1. Ba2CdAs2 in Cmc2_1, orthorhombic: HSE06 with spin–orbit coupling a-axis electrical conductivity per relaxation time σ/τ of the undoped material at 600 K 0.00013 ×10¹⁸ per Ω m s, a-axis electrical conductivity per relaxation time σ/τ of the undoped material at 900 K 0.0071 ×10¹⁸ per Ω m s, undoped electrical conductivity over relaxation time along the b axis at 600 K 0.00013 ×10¹⁸ per Ω m s, undoped electrical conductivity over relaxation time along the b axis at 900 K 0.0066 ×10¹⁸ per Ω m s, undoped electrical conductivity over relaxation time along the c axis at 600 K 0.00011 ×10¹⁸ per Ω m s, undoped electrical conductivity over relaxation time along the c axis at 900 K 0.0061 ×10¹⁸ per Ω m s
2. CaSb10O10S6 in C2/c, La on Ca's site, in the growth that favours it most: r2SCAN with HSE06 band edges (remark: further charges may be stable; The perfect crystal gains by a distortion that a defect or a carrier set off in another calculation, so it is probably unstable at 0 K, and these numbers are for the undistorted form) E_form at the VBM (q = +1) -1.29 eV, E_form at the VBM (q = 0) 1.15 eV
3. CdHfF6 in Fm-3m, cubic: DFT-HSE06 calculated E_g^dir 8.44 eV, calculated energy gap including spin-orbit interaction 7.94 eV
4. FeRhPd2 in P4mm, tetragonal: DFT-r2SCAN 3d-projected local density of states at the Fermi level per eV per iron atom 0.43, 4d-projected local density of states at the Fermi level per eV per rhodium atom 0.72, 4d-projected local density of states at the Fermi level per eV per palladium atom 0.43
5. Cd2OSe in Pnma, orthorhombic: DFT-r2SCAN vibrational Helmholtz free energy at 50 K 31 meV atom⁻¹, vibrational Helmholtz free energy at 100 K 25 meV atom⁻¹, vibrational Helmholtz free energy at 200 K 1 meV atom⁻¹, vibrational Helmholtz free energy at 298 K -33 meV atom⁻¹, vibrational Helmholtz free energy at 600 K -181 meV atom⁻¹, vibrational Helmholtz free energy at 1000 K -435 meV atom⁻¹
6. α-FeMoO4 in C2/m: r2SCAN+U n-type DOS effective mass 7.4 m0, N_c at 300 K 5.1e+20 cm^-3, gap to the next-higher conduction band in the same spin channel 0.00 eV, effective mass of holes 12 m0, hole DOS effective mass 6.4 m0, N_V (300 K) 4.1e+20 cm^-3
7. BaMgO2 in P4/nmm, tetragonal, N-for-O substitution (NO), site 2c at 0.25 0.25 0.66, in the growth that favours it most: r2SCAN with HSE06 band edges E_form (E_F at midgap) 1.23 eV
8. Mg2GeO4 in Imma, interstitial O, in the growth that favours it most: r2SCAN with HSE06 band edges E_form (E_F at midgap) 3.20 eV